When potassium hydrogen cyanamide (No. 19) is calculated with r²SCAN+rVV10, the single-crystal elastic constant C11 is 44.7 GPa, the single-crystal elastic constant C12 is 20.7 GPa, the single-crystal elastic constant C13 is 22.5 GPa, the single-crystal elastic constant C22 is 43.6 GPa, the single-crystal elastic constant C23 is 18.3 GPa and the single-crystal elastic constant C33 is 42.3 GPa. We ran DFT (r2SCAN) on BaAg2Al4 (No. 65) and found that its single-crystal elastic constant C44 is 44.0 GPa, its single-crystal elastic constant C55 is 23.1 GPa and its single-crystal elastic constant C66 is 38.5 GPa. When CsMnBr3 (P63/mmc) is calculated with r²SCAN+U+rVV10, the single-crystal elastic constant C11 is 35.1 GPa, the single-crystal elastic constant C12 is 11.9 GPa, the single-crystal elastic constant C13 is 7.1 GPa, the single-crystal elastic constant C33 is 46.0 GPa and the single-crystal elastic constant C44 is 3.9 GPa. When it is measured, the C33 is 39.3 GPa (single crystal, 298 K, ultrasonic phase comparison) and the C44 is 2.9 GPa (single crystal, 298 K, ultrasonic phase comparison). We ran DFT (r2SCAN) on Y2Au2In (P4/mbm) and found that its single-crystal elastic constant C11 is 127 GPa, its single-crystal elastic constant C12 is 73.3 GPa, its single-crystal elastic constant C13 is 72.2 GPa, its single-crystal elastic constant C33 is 115 GPa, its single-crystal elastic constant C44 is 46.8 GPa and its single-crystal elastic constant C66 is 41.4 GPa. When YZr5N6 (C2/m) is calculated with DFT (r2SCAN), the single-crystal elastic constant C46 is 32.8 GPa. We ran DFT (r2SCAN) on K3Cu2HP4O14 (P-1) and found that its single-crystal elastic constant C24 is 5.7 GPa, its single-crystal elastic constant C25 is -1.6 GPa, its single-crystal elastic constant C26 is -0.8 GPa, its single-crystal elastic constant C34 is -3.4 GPa, its single-crystal elastic constant C35 is -4.0 GPa and its single-crystal elastic constant C36 is -1.5 GPa. We ran DFT (r2SCAN) on Ni5AlP (No. 123) and found that its single-crystal elastic constant C11 is 314 GPa, its single-crystal elastic constant C12 is 161 GPa, its single-crystal elastic constant C13 is 145 GPa, its single-crystal elastic constant C33 is 325 GPa, its single-crystal elastic constant C44 is 115 GPa and its single-crystal elastic constant C66 is 132 GPa. We ran DFT (r2SCAN) on MnPd3Au (No. 15) and found that its single-crystal elastic constant C46 is -21.8 GPa. When Sc8Ge3Se4S (No. 166) is calculated with DFT (r2SCAN), the single-crystal elastic constant C11 is 157 GPa, the single-crystal elastic constant C12 is 43.6 GPa, the single-crystal elastic constant C13 is 52.6 GPa, the single-crystal elastic constant C33 is 146 GPa, the single-crystal elastic constant C44 is 67.5 GPa and the single-crystal elastic constant C14 is -15.0 GPa. When C9H9FN2O (No. 2) is calculated with r²SCAN+rVV10, the single-crystal elastic constant C44 is 16.2 GPa, the single-crystal elastic constant C55 is 5.4 GPa, the single-crystal elastic constant C66 is 9.9 GPa, the single-crystal elastic constant C14 is 3.2 GPa, the single-crystal elastic constant C15 is 0.3 GPa and the single-crystal elastic constant C16 is -2.8 GPa. We ran DFT (r2SCAN) on YCuP (P-6m2) and found that its single-crystal elastic constant C11 is 251 GPa, its single-crystal elastic constant C12 is 84.2 GPa, its single-crystal elastic constant C13 is 54.0 GPa, its single-crystal elastic constant C33 is 184 GPa and its single-crystal elastic constant C44 is 78.4 GPa. When Ba2YSb2 (Ibam) is calculated with r²SCAN+rVV10, the single-crystal elastic constant C11 is 37.3 GPa, the single-crystal elastic constant C12 is 30.7 GPa, the single-crystal elastic constant C13 is 27.7 GPa, the single-crystal elastic constant C22 is 55.0 GPa, the single-crystal elastic constant C23 is 14.1 GPa and the single-crystal elastic constant C33 is 64.3 GPa. When Ni3Sb2Te2 (No. 8) is calculated with DFT (r2SCAN), the single-crystal elastic constant C11 is 131 GPa, the single-crystal elastic constant C12 is 50.7 GPa, the single-crystal elastic constant C13 is 48.0 GPa, the single-crystal elastic constant C22 is 165 GPa, the single-crystal elastic constant C23 is 64.7 GPa and the single-crystal elastic constant C33 is 136 GPa. We ran DFT (r2SCAN) on V2CrGe (No. 131) and found that its single-crystal elastic constant C11 is 299 GPa, its single-crystal elastic constant C12 is 94.7 GPa, its single-crystal elastic constant C13 is 66.1 GPa, its single-crystal elastic constant C33 is 380 GPa, its single-crystal elastic constant C44 is 102 GPa and its single-crystal elastic constant C66 is 101 GPa. We ran DFT (r2SCAN) on β-RbNdMo2O8 and found that its single-crystal elastic constant C11 is 84.2 GPa, its single-crystal elastic constant C12 is 19.8 GPa, its single-crystal elastic constant C13 is 29.8 GPa, its single-crystal elastic constant C22 is 29.6 GPa, its single-crystal elastic constant C23 is 21.5 GPa and its single-crystal elastic constant C33 is 64.6 GPa. When Pb2YSbO6 (No. 12) is calculated with DFT (r2SCAN), the single-crystal elastic constant C44 is 40.8 GPa, the single-crystal elastic constant C55 is 69.7 GPa, the single-crystal elastic constant C66 is 45.1 GPa, the single-crystal elastic constant C15 is 13.6 GPa, the single-crystal elastic constant C25 is -21.9 GPa and the single-crystal elastic constant C35 is 2.5 GPa. When Sr3PtIn (No. 12) is calculated with DFT (r2SCAN), the single-crystal elastic constant C44 is 18.3 GPa, the single-crystal elastic constant C55 is 12.8 GPa, the single-crystal elastic constant C66 is 15.1 GPa, the single-crystal elastic constant C15 is -3.1 GPa, the single-crystal elastic constant C25 is 0.8 GPa and the single-crystal elastic constant C35 is 2.6 GPa. When PdPtSe4 (No. 10) is calculated with r²SCAN+rVV10, the single-crystal elastic constant C46 is -17.5 GPa. When Mg5Ga6 (No. 65) is calculated with DFT (r2SCAN), the single-crystal elastic constant C44 is 10.1 GPa, the single-crystal elastic constant C55 is 20.4 GPa and the single-crystal elastic constant C66 is 45.0 GPa. When ordered GeSe0.5S0.5 (No. 26) is calculated with r²SCAN+rVV10 and r²SCAN, the single-crystal elastic constant C11 is 97.3 GPa, the single-crystal elastic constant C12 is 37.0 GPa, the single-crystal elastic constant C13 is 13.3 GPa, the single-crystal elastic constant C22 is 40.0 GPa, the single-crystal elastic constant C23 is 8.9 GPa and the single-crystal elastic constant C33 is 48.3 GPa. When Eu3Ga8 (No. 71) is calculated with DFT (r2SCAN), the single-crystal elastic constant C11 is 119 GPa, the single-crystal elastic constant C12 is 36.1 GPa, the single-crystal elastic constant C13 is 36.4 GPa, the single-crystal elastic constant C22 is 64.9 GPa, the single-crystal elastic constant C23 is 35.4 GPa and the single-crystal elastic constant C33 is 129 GPa. We ran r²SCAN+rVV10 on C8H22I6N2 (No. 2) and found that its single-crystal elastic constant C45 is -1.4 GPa, its single-crystal elastic constant C46 is -1.5 GPa and its single-crystal elastic constant C56 is -1.1 GPa. When HfTi2IrAu2Al3 (No. 38) is calculated with DFT (r2SCAN), the single-crystal elastic constant C44 is 50.5 GPa, the single-crystal elastic constant C55 is 101 GPa and the single-crystal elastic constant C66 is 90.9 GPa. When Zr2NiAu3Al2 (No. 156) is calculated with DFT (r2SCAN), the single-crystal elastic constant C11 is 236 GPa, the single-crystal elastic constant C12 is 118 GPa, the single-crystal elastic constant C13 is 101 GPa, the single-crystal elastic constant C33 is 253 GPa, the single-crystal elastic constant C44 is 58.6 GPa and the single-crystal elastic constant C14 is 13.7 GPa. We ran r²SCAN+rVV10 on C18H26N2O20Yb2 (No. 2) and found that its single-crystal elastic constant C24 is -2.0 GPa, its single-crystal elastic constant C25 is -0.4 GPa, its single-crystal elastic constant C26 is 4.3 GPa, its single-crystal elastic constant C34 is -11.2 GPa, its single-crystal elastic constant C35 is 14.1 GPa and its single-crystal elastic constant C36 is -1.2 GPa. When Ra2Ca2Bi2O (No. 139) is calculated with r²SCAN+rVV10, the single-crystal elastic constant C11 is 72.4 GPa, the single-crystal elastic constant C12 is 32.7 GPa, the single-crystal elastic constant C13 is 18.6 GPa, the single-crystal elastic constant C33 is 67.3 GPa, the single-crystal elastic constant C44 is 17.3 GPa and the single-crystal elastic constant C66 is 53.1 GPa. When Zr3Pd3Bi4 (No. 220) is calculated with DFT (r2SCAN), the single-crystal elastic constant C11 is 169 GPa, the single-crystal elastic constant C12 is 80.4 GPa and the single-crystal elastic constant C44 is 41.6 GPa. When Cu2InAlSe2S2 (No. 5) is calculated with DFT (r2SCAN), the single-crystal elastic constant C44 is 39.1 GPa, the single-crystal elastic constant C55 is 17.9 GPa, the single-crystal elastic constant C66 is 40.5 GPa, the single-crystal elastic constant C15 is 1.2 GPa, the single-crystal elastic constant C25 is 0.1 GPa and the single-crystal elastic constant C35 is -0.2 GPa. When CaMgGa3 (No. 119) is calculated with DFT (r2SCAN), the single-crystal elastic constant C11 is 103 GPa, the single-crystal elastic constant C12 is 36.1 GPa, the single-crystal elastic constant C13 is 23.2 GPa, the single-crystal elastic constant C33 is 131 GPa, the single-crystal elastic constant C44 is 45.3 GPa and the single-crystal elastic constant C66 is 36.5 GPa. When BaNiCuZn (No. 160) is calculated with DFT (r2SCAN), the single-crystal elastic constant C11 is 119 GPa, the single-crystal elastic constant C12 is 57.5 GPa, the single-crystal elastic constant C13 is 24.1 GPa, the single-crystal elastic constant C33 is 88.8 GPa, the single-crystal elastic constant C44 is 9.9 GPa and the single-crystal elastic constant C14 is 1.6 GPa. When Ba3Ga4Al4 (No. 71) is calculated with DFT (r2SCAN), the single-crystal elastic constant C11 is 99.2 GPa, the single-crystal elastic constant C12 is 23.7 GPa, the single-crystal elastic constant C13 is 30.2 GPa, the single-crystal elastic constant C22 is 63.3 GPa, the single-crystal elastic constant C23 is 31.1 GPa and the single-crystal elastic constant C33 is 86.9 GPa. When Ni3Ge2S2 (No. 166) is calculated with DFT (r2SCAN), the single-crystal elastic constant C11 is 120 GPa, the single-crystal elastic constant C12 is 61.8 GPa, the single-crystal elastic constant C13 is 68.3 GPa, the single-crystal elastic constant C33 is 202 GPa, the single-crystal elastic constant C44 is 52.3 GPa and the single-crystal elastic constant C14 is -9.6 GPa.